Simulation summary

When CsSrAsS<sub>4</sub> [P2<sub>1</sub>/m] is calculated with r²SCAN+rVV10, the average Bader volume of Cs is 38.4 Å³, the average Bader volume of Sr is 19.0 Å³, the average Bader volume of As is 13.8 Å³ and the average Bader volume of S is 33.3 Å³.